Simulation summary

Formula & Symmetry & Functional & d ln μ/d ln V of the magnetic moment μ & Bulk modulus [GPa] \\
\hline
CrMn2Ir & P4/mmm & r²SCAN & 0.66 & 154 \\
Ti2Fe2Pt2GaAl & P-4m2 & r²SCAN & 1.99 & 175 \\
TiTaNb2 & F-43m & r²SCAN & 5.50 & 154 \\
Cr3CP & Cmcm & r²SCAN & 2.11 & 134 \\
Zr3Mn8Al & Cm & r²SCAN & 1.41 & 70.9 \\
Mn2Ni3Si & P63/mmc & r²SCAN & 0.53 & 167 \\
FeTa3S6 & P6322 & r²SCAN & 0.15 & 82.9 \\
Mg8Mn & I4/mmm & r²SCAN & 0.28 & 40.3 \\
Y3CrAl3Sn2 & P-62m & r²SCAN & 0.68 & 75.5 \\
W2Mn2Fe2GaAl & P-4m2 & r²SCAN & 1.93 & 164 \\
HfNiIrGa & F-43m & r²SCAN & 1.13 & 201 \\
VCoNiPt & Pmmm & r²SCAN & 2.29 & 207 \\